Computed values

| Compound | Space group | System | Theory | Remark | Result |
|---|---|---|---|---|---|
| In2Cu2Se3S | C2, No. 5 | Cu-site Mg (Mg(Cu)) | r2SCAN with HSE06 band edges | further charges may be stable | (+/0) charge transition level above the VBM 0.87 eV; (+/0) charge transition level below the CBM 0.01 eV |
| LiGeSe2 | P-1, No. 2 | vacant Ge site (Va(Ge)), Wyckoff position 2i (0.07, 0.62, 0.95) | r2SCAN with HSE06 band edges | further charges may be stable | (2+/+) charge transition level above the VBM 0.36 eV; (2+/+) charge transition level below the CBM 1.70 eV; (+/0) charge transition level above the VBM 0.58 eV; (+/0) charge transition level below the CBM 1.48 eV; (0/2-) charge transition level above the VBM 1.25 eV; (0/2-) charge transition level below the CBM 0.81 eV |
| NbCsB2O6 | Pmn21, No. 31 | Nb-site Ti (Ti(Nb)) | r2SCAN with HSE06 band edges | - | (2+/+) charge transition level above the VBM 0.76 eV; (2+/+) charge transition level below the CBM 4.06 eV; (+/0) charge transition level above the VBM 1.43 eV; (+/0) charge transition level below the CBM 3.38 eV |
| BaSb2F12 | P-1, No. 2 | Sb-site Si (Si(Sb)) | HSE06 | further charges may be stable | (0/-) charge transition level above the VBM 2.65 eV; (0/-) charge transition level below the CBM 4.74 eV |